Q: What does vdW-DF3-opt2 give for a (100) film of YAuCuSi2 (about 10 Å thick)?
A: The vacuum work function is 4.44 eV.

Task: estimate the DFT (r2SCAN) result for a (221)-oriented surface of Hf4O (space group Cmce).
Answer: vacuum work function 3.83 eV

Task: estimate the MS-B86bl result for a (110)-oriented surface of Mg2AuSn (space group P4/mmm) (9.2 Å film).
Answer: vacuum work function 3.65 eV

Q: What does DFT (r2SCAN) give for the (111) surface of CuMn2S4 (space group Fd-3m)?
A: The vacuum work function is 4.54 eV.

Task: estimate the DFT (r2SCAN) result for a (101)-oriented surface of LaTiNbIr2 (space group I-4m2) (terminated by La over Nb).
Answer: vacuum work function 2.75 eV

Task: estimate the DFT (r2SCAN) result for a (10-11)-oriented surface of Dy2Cr2Fe12Al3 (space group R-3m).
Answer: vacuum work function 3.86 eV

Task: estimate the DFT (r2SCAN) result for a (211)-oriented surface of Pd2AgZn (space group I4/mmm).
Answer: vacuum work function 4.45 eV

Q: What does DFT (r2SCAN) give for a (111)-oriented surface of L21 Ru2MnGa (terminated by Ru over Mn)?
A: The vacuum work function is 4.41 eV.

Q: What does DFT (r2SCAN) give for a (010)-oriented surface of YHgCd2 (space group Cmcm)?
A: The vacuum work function is 3.90 eV.

Q: What does DFT (r2SCAN) give for a (100)-oriented surface of Zr6Pb2O (space group P4/mnc)?
A: The vacuum work function is 3.35 eV.

Task: estimate the DFT (r2SCAN) result for a (201)-oriented surface of L10 manganese aluminum.
Answer: vacuum work function 4.33 eV

Task: estimate the DFT (r2SCAN) result for a (10-10)-oriented surface of C14 TaMn2 (terminated by half a layer of Mn over 2 Mn and 2 Ta).
Answer: vacuum work function 4.17 eV

Q: What does DFT (r2SCAN) give for a (331)-oriented surface of rhodium metal?
A: The vacuum work function is 4.66 eV.
In the lab, Rh (fcc, Fm-3m) shows a work function of 4.98 eV (298 K).

Task: estimate the DFT (r2SCAN) result for the (001) surface of Ru2Sn3 (space group P-4c2) (ending in half a plane of Ru over 2 Sn).
Answer: vacuum work function 4.23 eV

Q: What does DFT (r2SCAN) give for a (11-23)-oriented surface of Fe2Ge3 (space group R-3c)?
A: The vacuum work function is 4.64 eV.

Task: estimate the DFT (r2SCAN) result for a (001)-oriented surface of PrRh2Ge2 (space group I4/mmm).
Answer: vacuum work function 2.27 eV

Task: estimate the DFT (r2SCAN) result for a (100)-oriented surface of Ru5Si3 (space group Pbam) (terminated by half a layer of RuSi over Si).
Answer: vacuum work function 4.64 eV

Q: What does DFT (r2SCAN) give for a (001)-oriented surface of NiTi4S8 (space group C2/m) (terminated by 2 S over NiTi2)?
A: The vacuum work function is 5.24 eV.

Q: What does DFT-PBEsol give for a (100)-oriented surface of LaRhPtAl2 (space group P4/nmm) (6.5 Å film)?
A: The vacuum work function is 3.92 eV.

Task: estimate the DFT (LDA) result for a (11-20)-oriented surface of molybdenum dinitride (space group P-6m2) (14.4 Å film).
Answer: vacuum work function 3.79 eV

Q: What does DFT-PBEsol give for a (0001)-oriented surface of palladium (space group R-3m) (4.5 Å film)?
A: The vacuum work function is 5.35 eV.
As measured, Pd (Fm-3m) has a work function of 5.22 eV (polycrystal, photoelectric effect).

Q: What does DFT (r2SCAN) give for the (10-10) surface of Ta2GaC MAX phase (space group P63/mmc) (ending in Ta2Ga over Ta2Ga)?
A: The vacuum work function is 4.22 eV.

Q: What does DFT (r2SCAN) give for the (10-10) surface of VCo3Pd2 (space group P-62m)?
A: The vacuum work function is 4.49 eV.

Task: estimate the HISS result for the (11-20) surface of AgCu4Al3 (space group P3m1) (5.5 Å film).
Answer: vacuum work function 4.10 eV

Task: estimate the HSE12s result for the (010) surface of Au6Ag5Sn (space group C2/m) (13.1 Å film).
Answer: vacuum work function 4.38 eV

Task: estimate the DFT (r2SCAN) result for a (101)-oriented surface of EuPd2Sb2 (space group P4/nmm) (terminated by half a layer of Eu over PdSb).
Answer: vacuum work function 3.14 eV

Task: estimate the DFT-PBEsol result for the (001) surface of CsIF (space group I4/mmm) (10.5 Å film).
Answer: vacuum work function 6.02 eV

Task: estimate the DFT (r2SCAN) result for the (210) surface of La5Cu5O13 (space group P4/m) (ending in O over LaCuO2).
Answer: vacuum work function 5.15 eV

Task: estimate the DFT (r2SCAN) result for a (20-1)-oriented surface of Sr2RhCd (space group P2_1/m).
Answer: vacuum work function 2.73 eV

Task: estimate the DFT (r2SCAN) result for the (001) surface of Pt3Ge (space group I4/mcm) (ending in half a plane of Pt over PtGe).
Answer: vacuum work function 5.17 eV

Q: What does DFT (r2SCAN) give for a (010)-oriented surface of MnFeB2 (space group Amm2) (8.7 Å film)?
A: The vacuum work function is 4.27 eV.

Q: What does DFT (r2SCAN) give for the (110) surface of TbCoSi3 (space group I4mm) (no spin)?
A: The vacuum work function is 4.23 eV.